Simulation summary

Calculations on BaSn5 in P6/mmm with BEEF-vdW yield a volume of the unit cell of 189.8 Å³, a number of formula units Z of 1 and a volume per atom of 31.63 Å³.
Calculations on B7NP6 in I-4m2 with PET-MAD-S 1.6 (machine-learned potential) yield a volume of the unit cell (28 atoms) of 304.0 Å³ and a volume per atom of 10.86 Å³.
Calculations on Sb3O7F in Cmmm with GGA-PBE yield a volume of the unit cell of 273.9 Å³, a number of formula units Z of 2 and a volume per atom of 12.45 Å³.
With HSE06, we obtain for MgZnSSe in P2/m a volume of the unit cell (8 atoms) of 146.4 Å³.
With GGA-PBEsol, we obtain for RbBiF4 in R-3m a volume of the unit cell (hexagonal axes) of 326.3 Å³ and a number of atoms in the cell of 18.
With GGA-PBEsol, we obtain for LuRh3B2 in P6/mmm a volume of the unit cell (Z = 1) of 76.03 Å³.
With r²SCAN, we obtain for MoRhNi in P63/mmc (remark: doubtful) a volume of the unit cell (6 atoms) of 80.26 Å³.
With r²SCAN, we obtain for WPt4 in I4/m a volume of the unit cell of 152.2 Å³ and a number of atoms in the cell of 10.
Calculations on Li2TaAsO6 in R3 with PET-OMat-S (machine-learned potential) yield a volume of the unit cell (hexagonal axes, 30 atoms) of 295.4 Å³.
Calculations on Rb2SnO2 in P-1 with r²SCAN yield a volume of the unit cell (Z = 4) of 492.4 Å³.
Calculations on CaNb4Pd2 in P-1 with r²SCAN yield a volume of the unit cell (Z = 11) of 1421 Å³.
With r²SCAN, we obtain for LaMg2In9 in P-3m1 a volume of the unit cell (12 atoms) of 304.8 Å³.
With r²SCAN, we obtain for KAlCr2O8 in C2/m a volume of the unit cell (24 atoms) of 347.8 Å³ and a volume per atom of 14.49 Å³.
With GGA-PBE, we obtain for NiAs-type titanium arsenide in P63/mmc a volume of the unit cell (Z = 2) of 71.06 Å³ and a volume per atom of 17.76 Å³.
Calculations on TiIrGe in F-43m with r²SCAN yield a volume of the unit cell (12 atoms) of 208.1 Å³.
With r²SCAN, we obtain for NiRh2Zn3 in P-3m1 a volume of the unit cell (12 atoms) of 153.2 Å³.
With BEEF-vdW, we obtain for Y2ScInN in P4/mmm a volume of the unit cell (5 atoms) of 105.1 Å³.
Calculations on Cu4SiO6 in I-42d with r²SCAN+U yield a volume of the unit cell (Z = 4) of 481.4 Å³.
With GGA-PBEsol, we obtain for B2 nickel monoaluminide in Pm-3m a volume of the unit cell (2 atoms) of 23.44 Å³ and a volume per atom of 11.72 Å³.
Calculations on NaCl-type gallium telluride with GGA-PBEsol yield a volume of the unit cell (8 atoms) of 195.6 Å³.
With rev-vdW-DF2, we obtain for α-SnSe in Pnma a volume of the unit cell of 218.8 Å³ and a number of atoms in the cell of 8.
With r²SCAN+D3(BJ), we obtain for GaSe (gallium selenide) in C2/m a volume of the unit cell of 593.1 Å³ and a number of formula units Z of 12.
With GGA-PBEsol, we obtain for PbTiGe2O7 in C2 a volume of the unit cell of 283.5 Å³, a number of atoms in the cell of 22 and a volume per atom of 12.89 Å³.
Calculations on LaMnSbO6 in P312 with GGA-PBEsol yield a volume of the unit cell (9 atoms) of 117.6 Å³.